Simulation summary

HSE06 run on cubic KY₃F₁₀, O replacing F (O_F), site 32f at 0.39 0.39 0.39 finished: transition level above valence band (0/-1) = 3.57 eV, transition level below conduction band (0/-1) = 5.59 eV
HSE06 run on Hf₃N₄ (hafnium(IV) nitride) (space group C2/m, #12), N-site vacancy (V_N), site 4i at 0.15 0 0.34 (remark: further charges may be stable) finished: transition level above valence band (+3/+2) = 1.27 eV, transition level below conduction band (+3/+2) = 0.62 eV
HSE06 run on Ba₃Ga₂O₆ (space group I4/mmm, #139), O-site vacancy (V_O), site 8g at 0 0.5 0.09 (remark: further charges may be stable; The perfect crystal gains by a distortion that a defect or a carrier set off in another calculation, so it is probably unstable at 0 K, and these numbers are for the undistorted form) finished: transition level above valence band (+2/+1) = 2.35 eV, transition level below conduction band (+2/+1) = 0.07 eV, transition level above valence band (+1/0) = 2.40 eV, transition level below conduction band (+1/0) = 0.02 eV
HSE06 run on LiTlS (space group P4/nmm), Cl on S's site finished: transition level above valence band (+1/0) = 1.51 eV, transition level below conduction band (+1/0) = 0.00 eV
r2SCAN with HSE06 band edges run on CdSb-type zinc monoarsenide, H interstitial (Hᵢ) finished: transition level above valence band (+1/-1) = 0.59 eV, transition level below conduction band (+1/-1) = 0.31 eV
r2SCAN with HSE06 band edges run on stannite silver zinc tin sulfide, Li replacing Zn (Li_Zn) finished: transition level above valence band (0/-1) = 0.10 eV, transition level below conduction band (0/-1) = 1.24 eV
HSE06 run on Ga5As3S3 (space group Pmm2), F on S's site, site 1b at 0 0.5 0.8 finished: transition level above valence band (+1/-1) = 1.49 eV, transition level below conduction band (+1/-1) = 0.22 eV
DD-RSH-CAM run on Ca2SiSe4 (space group Pnma), Se on Si's site finished: transition level above valence band (+2/0) = 1.45 eV, transition level below conduction band (+2/0) = 2.76 eV, transition level above valence band (0/-1) = 2.52 eV, transition level below conduction band (0/-1) = 1.69 eV, transition level above valence band (-1/-2) = 2.63 eV, transition level below conduction band (-1/-2) = 1.58 eV
r2SCAN with HSE06 band edges run on Lu3B5O12 (space group Pmna), Be on B's site, site 8i at 0.2 0.47 0.85 (remark: further charges may be stable) finished: transition level above valence band (0/-1) = 1.36 eV, transition level below conduction band (0/-1) = 5.81 eV
DD-RSH-CAM run on Ge₄Se₃S (space group P1̄, #2), La replacing Ge (La_Ge), site 2i at 0.24 0.87 0.38 (remark: further charges may be stable) finished: transition level above valence band (+1/0) = 1.44 eV, transition level below conduction band (+1/0) = 0.01 eV
r2SCAN with HSE06 band edges run on Lu₂Ti₄O₁₁ (space group C2/c, #15), Cr replacing Ti (Cr_Ti), site 8f at 0.11 0.02 0.82 (remark: further charges may be stable) finished: transition level above valence band (+2/+1) = 1.55 eV, transition level below conduction band (+2/+1) = 3.26 eV, transition level above valence band (+1/0) = 2.17 eV, transition level below conduction band (+1/0) = 2.64 eV, transition level above valence band (0/-1) = 2.82 eV, transition level below conduction band (0/-1) = 1.99 eV
r2SCAN with HSE06 band edges run on CaCu₂S₂ (space group P3̄m1, #164), N replacing S (N_S) finished: transition level above valence band (0/-1) = 0.07 eV, transition level below conduction band (0/-1) = 2.35 eV
HSE06 run on Ca₅Ga₂Sb₆ (space group Pbam, #55), Ga-site vacancy (V_Ga) finished: transition level above valence band (+1/0) = 0.36 eV, transition level below conduction band (+1/0) = 0.01 eV
HSE06 run on Zn2Si2AsP3 (space group C2), Si vacancy finished: transition level above valence band (+2/+1) = 0.35 eV, transition level below conduction band (+2/+1) = 1.55 eV, transition level above valence band (+1/0) = 0.60 eV, transition level below conduction band (+1/0) = 1.30 eV, transition level above valence band (0/-2) = 1.66 eV, transition level below conduction band (0/-2) = 0.23 eV
r2SCAN run on HfZrO4 (space group Pc), La on Zr's site next to Sc on Hf's site, an ordered alloy finished: transition level above valence band (0/-2) = 0.47 eV
HSE06 run on luzonite-type InGa₃N₄, C replacing N (C_N) (remark: further charges may be stable) finished: transition level above valence band (0/-1) = 1.12 eV, transition level below conduction band (0/-1) = 1.02 eV
r2SCAN with HSE06 band edges run on Ba₂In₂O₅ (barium indate) (space group Ima2, #46), Sn replacing In (Sn_In), site 4a at 0 0 0.5 (remark: further charges may be stable) finished: transition level above valence band (+1/0) = 2.17 eV, transition level below conduction band (+1/0) = 0.02 eV
r2SCAN with HSE06 band edges run on MgZrN₂ (space group R3̄m, #166), N-site vacancy (V_N) (remark: further charges may be stable) finished: transition level above valence band (+3/+2) = 0.88 eV, transition level below conduction band (+3/+2) = 1.16 eV, transition level above valence band (+2/+1) = 1.62 eV, transition level below conduction band (+2/+1) = 0.42 eV, transition level below conduction band (+1/0) = 0.00 eV
r2SCAN with HSE06 band edges run on HoCuS2 (space group Pnma), interstitial H (remark: 4f levels left out) finished: transition level above valence band (+1/-1) = 1.60 eV, transition level below conduction band (+1/-1) = 1.03 eV
DD-RSH-CAM run on CdGaPS (space group R3m, #160), Cd-site vacancy (V_Cd) (remark: further charges may be stable) finished: transition level above valence band (+2/+1) = 0.36 eV, transition level below conduction band (+2/+1) = 2.01 eV, transition level above valence band (+1/0) = 0.38 eV, transition level below conduction band (+1/0) = 2.00 eV, transition level above valence band (0/-1) = 0.54 eV, transition level below conduction band (0/-1) = 1.83 eV
HSE06 run on sillenite Bi₁₂GeO₂₀, native Bi interstitial (Biᵢ) (remark: further charges may be stable) finished: transition level above valence band (+3/+2) = 2.92 eV, transition level below conduction band (+3/+2) = 0.71 eV
r2SCAN with HSE06 band edges run on orthorhombic yttrium trifluoride, Ti replacing Y (Ti_Y) (remark: further charges may be stable) finished: transition level above valence band (+1/0) = 4.64 eV, transition level below conduction band (+1/0) = 5.62 eV, transition level above valence band (0/-1) = 7.07 eV, transition level below conduction band (0/-1) = 3.19 eV
HSE06 run on trirutile-type lithium hexafluorogermanate, Ge-on-Li antisite defect (Ge_Li) finished: transition level above valence band (+3/+1) = 3.42 eV, transition level below conduction band (+3/+1) = 5.39 eV
HSE06 run on BaTi₄O₉ (barium tetratitanate) (space group Pmmn, #59), C replacing O (C_O), site 2b at 0.25 0.75 0.16 (remark: further charges may be stable) finished: transition level above valence band (+4/-2) = 3.33 eV, transition level below conduction band (+4/-2) = 1.11 eV
DD-RSH-CAM run on Ba₃(BO₃)As (space group P6₃/mmc, #194), O-on-As antisite defect (O_As) finished: transition level above valence band (+1/0) = 1.62 eV, transition level below conduction band (+1/0) = 1.25 eV, transition level above valence band (0/-1) = 2.28 eV, transition level below conduction band (0/-1) = 0.59 eV
r2SCAN+rVV10 with HSE06 band edges run on CdIn₄As₄Se (space group R3m, #160), Tb replacing Cd (Tb_Cd) (remark: 4f levels left out) finished: transition level above valence band (+1/0) = 0.43 eV, transition level below conduction band (+1/0) = 0.01 eV
HSE06 run on Cd₄TeSe₃ (space group P4̄3m, #215), Se-site vacancy (V_Se) (remark: further charges may be stable) finished: transition level above valence band (+2/0) = 1.12 eV, transition level below conduction band (+2/0) = 0.30 eV
HSE06 run on ZnGa₃ON₃ (space group P1, #1), H interstitial (Hᵢ) finished: transition level above valence band (+1/0) = 2.58 eV, transition level below conduction band (+1/0) = 0.03 eV
r2SCAN with HSE06 band edges run on InAl₇N₈ (space group Cm, #8), N-site vacancy (V_N), site 4b at 0.03 0.27 0.19 (remark: further charges may be stable) finished: transition level above valence band (+3/+2) = 0.19 eV, transition level below conduction band (+3/+2) = 4.34 eV, transition level above valence band (+2/+1) = 0.52 eV, transition level below conduction band (+2/+1) = 4.01 eV, transition level above valence band (+1/0) = 3.78 eV, transition level below conduction band (+1/0) = 0.75 eV
HSE06 run on Pr5Si2O8(SeO3)3F (space group P-1), P on Si's site, site 2i at 0.12 0.72 0.38 (remark: 4f levels left out) finished: transition level above valence band (+1/-1) = 3.85 eV, transition level below conduction band (+1/-1) = 1.73 eV
r2SCAN run on cubic Y2O3 (space group Ia-3), Ge on Y's site next to a vacancy of Y (remark: Ge_Y–v_Y(+2) can rearrange into a lower defect; the host may rearrange around Ge_Y–v_Y(+2); a lower state of Ge_Y–v_Y(+2) may be missing; the host may rearrange around Ge_Y–v_Y(+1)) finished: transition level above valence band (+2/+1) = -0.39 eV
r2SCAN with HSE06 band edges run on BaSc2Si3O10 (space group P21/m), Ba on Sc's site (remark: further charges may be stable) finished: transition level above valence band (0/-1) = 1.62 eV, transition level below conduction band (0/-1) = 5.22 eV